DFT (r2SCAN) gives monoclinic strontium calcium ruthenium oxide Sr₃CaRu₂O₉ in P2₁/c, no. 14 a linear pressure coefficient of E_g of -5.2 meV/GPa, a calculated hydrostatic deformation potential of the gap (dE_g/dlnV) of 0.71 eV, a calculated logarithmic volume derivative of the minimum direct bandgap of 0.64 eV, a logarithmic volume derivative of the magnetic moment of 0.39 and a bulk modulus −V(∂P/∂V) of 138 GPa.
r2SCAN+SOC gives the Zn_Ti defect in cubic Ti-Pt compound Ti₃Pt in Pm3̄n, no. 223 (substituted fraction x = 1/24) (remark: doubtful: it includes the strain energy of another functional's geometry) a ΔE_sub of 0.48 eV.
DFT (r2SCAN) predicts that orthorhombic cobalt iridium germanide CoIrGe₂ in Pmn2₁, no. 31 (+1% axial strain in the [010] direction) has a lowest optical phonon frequency at Γ (imaginary shown as negative) of 81.65 1/cm.
DFT (r2SCAN) predicts that monoclinic CaSi₇N₁₀ in Pc, no. 7 has a wavenumber of the most intense infrared band of 945 1/cm, an intensity of the strongest IR band of 2963 km/mol, an infrared intensity sum of 22281 km/mol and an ω_LO,max of 1208 1/cm.
DFT-PBEsol gives orthorhombic Au-Ga-Al compound Au₂GaAl₂ in Cmc2₁, no. 36 (remark: doubtful) an electronic DOS in a window of about ±0.2 eV centered on the Fermi energy of 0.317 states/eV per atom.
r2SCAN with HSE06 band edges gives Cl on S's site in K2ZnSb(SH)S3 in P-1 (site 2i at 0.01 0.8 0.29, in equilibrium with the phases into which the crystal would decompose) a formation energy E_f of the defect with charge +1 for a Fermi level at the top of the valence band of -0.17 eV, a formation energy E_f of the defect with charge 0 for a Fermi level at the top of the valence band of 1.76 eV and a formation energy E_f of the defect with charge -1 for a Fermi level at the top of the valence band of 4.09 eV.
r2SCAN with spin–orbit coupling predicts that electrons in PbSb2O6-type SrSb2O6 in P-31m has a largest ratio of power factor to scattering time at 300 K of 2.7 ×10¹⁰ W/(m K² s), a largest ratio of power factor to scattering time at 600 K of 7.5 ×10¹⁰ W/(m K² s) and a largest ratio of power factor to scattering time at 900 K of 13 ×10¹⁰ W/(m K² s).
DFT (r2SCAN) gives rhombohedral magnesium sulphide in R3m, no. 160 a mean energy of the longitudinal polar phonons of 54 meV.